Calculated properties

crystal, space group, case, functional, remark, result
KLi4CuO2Se, P4/mmm, -, DFT-r2SCAN, -, calculated lowest direct bandgap 2.161 eV
amorphous Si25.8Mg13.9O50.1N10.3, -, -, r²SCAN with HSE06's shift, a learned potential made the glass, calculated band gap energy by the Tauc method 5.635 eV; refractive index at 633 nm 1.666
(10-1)-oriented monoclinic Pr2NiTiO6 surface, "P21/c, #14", -, r²SCAN+U, -, surface energy 1.46 J m⁻²
triclinic C2H9N5O7, "P-1, #2", -, r²SCAN+rVV10, -, shear modulus μ 10.6 GPa; Young's modulus 28.3 GPa; ν 0.34; ρ_calc 1.91 g/cm³; bulk modulus under hydrostatic loading 27.4 GPa; universal anisotropy 1.9
BaSrCa2Ni, P4/mmm, -, DFT-r2SCAN, -, atomic volume 39.9 Å^3/atom
MoSi2-type OsAl2, -, holes in the valence band, HSE06+SOC, -, Seebeck coefficient S at T = 600 K and doping concentration 1e+18 cm⁻³ 538 uV/K; Seebeck coefficient S at T = 600 K and doping concentration 1e+19 cm⁻³ 342 uV/K; Seebeck coefficient S at T = 600 K and doping concentration 1e+20 cm⁻³ 163 uV/K; Seebeck coefficient S at T = 600 K and doping concentration 1e+21 cm⁻³ 79 uV/K
monoclinic FePdSe4, "C2/m, #12", -, r²SCAN+rVV10, -, shear modulus μ 24.0 GPa; Young's modulus 62.6 GPa; ν 0.30; ρ_calc 6.72 g/cm³; bulk modulus under hydrostatic loading 47.3 GPa; universal anisotropy 2.8
monoclinic Sc4ZrCo, "C2/m, #12", -, r²SCAN+SOC, -, magnetocrystalline anisotropy constant 0.067 MJ/m³; magnetocrystalline anisotropy energy 0.054 meV per magnetic atom
high-temperature BaGeO3(001) covered by B1 CdO(100), -, -, r²SCAN+rVV10, -, W_sep 0.703 J m⁻²; shortest nearest-neighbour distance across the interface 2.33 angstrom; dipole-induced potential shift at the interface 1.20 eV
monoclinic Sr2Ir(OH)8, "P21/c, #14", -, r²SCAN shifted to the HSE06 gap, -, calculated absorption threshold measured from the band-gap energy 0.02 eV; direct absorption edge (α = 10 μm⁻¹) 4.28 eV; direct-transition absorption coefficient α(589 nm) 0.00 per μm; ideal solar conversion efficiency of a 0.5 micron thick PV cell without phonon-assisted absorption 7.0 %
tetragonal Mo3RhPt2, "P4/mmm, #123", -, DFT-r2SCAN, -, (ρλ)_c 15.14 10⁻¹⁶ Ω m²
trigonal CaZrCl6, "P-31c, #163", -, r²SCAN+rVV10 shifted to the HSE06 gap, -, RI at 589 nm (polarization ⊥ c) 1.90; index of refraction along c at a wavelength of 589 nm 1.91